CaCoNiGe2 (I-4m2) by DFT-r2SCAN => volume of the conventional unit cell 163.2 Å³, number of atoms in the cell 10, volume per atom 16.32 Å³
hcp argon (P6_3/mmc) by PET-MAD-S 1.6+D3(BJ) (machine-learned potential) => volume of the conventional unit cell 74.09 Å³, number of atoms in the cell 2, volume per atom 37.04 Å³
Sr2GaVO6 (Fm-3m) by DFT-r2SCAN => volume of the conventional unit cell (40 atoms) 455.2 Å³
Nb2PdGa3 (P63/mmc) by DFT-r2SCAN => volume of the conventional unit cell (Z = 2) 185.0 Å³
CsTaWO6 (Imma) by DFT-PBE => volume of the conventional unit cell (36 atoms) 576.4 Å³
Be2Pb2AsP3 (C2) by DFT-r2SCAN => volume of the conventional unit cell 344.0 Å³, number of atoms in the cell 16, volume per atom 21.50 Å³
palladium dioxide (PdO2) (R-3m) by DFT-r2SCAN => volume of the conventional unit cell (hexagonal axes) 125.8 Å³, number of formula units Z 3
half-Heusler YNiBi (F-43m) by DFT-PBE => volume of the conventional unit cell (Z = 4) 273.7 Å³, volume per atom 22.81 Å³
PtCoNi2Si8 (Cm) by DFT-PBE => volume of the conventional unit cell (Z = 2) 334.2 Å³
Nb3WCN3 (P3m1) by r2SCAN+D3(BJ)-ATM => volume of the conventional unit cell (8 atoms) 85.71 Å³
Cr3Au (Pm-3n) by AM05 => volume of the conventional unit cell (8 atoms) 100.7 Å³
NiAuPd3Ag (P-6m2) by PET-OMat-S (machine-learned potential) => volume of the conventional unit cell (Z = 1) 94.53 Å³
TaSe2Br2 (C2/m) by r2SCAN+D4 => volume of the conventional unit cell (20 atoms) 521.4 Å³, volume per atom 26.07 Å³
ScAsO3 (R3m) by r2SCAN+D4 => volume of the conventional unit cell (hexagonal axes, 15 atoms) 215.5 Å³, volume per atom 14.37 Å³
B2 TiRh by DFT-r2SCAN => volume of the conventional unit cell 29.63 Å³, number of atoms in the cell 2
InGa2N3 (Cm) by DFT-PBEsol => volume of the conventional unit cell (24 atoms) 304.2 Å³
Sc6Ru3Pd2 (Immm) by DFT (LDA) => volume of the conventional unit cell (22 atoms) 375.7 Å³
HfWB (P3m1) by WC => volume of the conventional unit cell 43.55 Å³, number of formula units Z 1, volume per atom 14.52 Å³
ordered Nb0.5Ta0.5Al (Cmmm) by MS1 => volume of the conventional unit cell 132.4 Å³, number of atoms in the cell 8
Ta2Pd3Au4 (C2/m) by DFT-HSE06 => volume of the conventional unit cell 292.7 Å³, number of atoms in the cell 18
HfZrPd3Ag (Imm2) by DFT-PBEsol => volume of the conventional unit cell (Z = 4) 407.5 Å³
ScGeO (P4/nmm) by r2SCAN+rVV10 => volume of the conventional unit cell (Z = 2) 84.80 Å³, volume per atom 14.13 Å³
bismuth copper oxyselenide (BiCuOSe) (P4/nmm) by r2SCAN+rVV10 => volume of the conventional unit cell 136.4 Å³, number of atoms in the cell 8
Ta2NbSi6 (C222) by DFT-PBEsol => volume of the conventional unit cell 258.1 Å³, number of formula units Z 2, volume per atom 14.34 Å³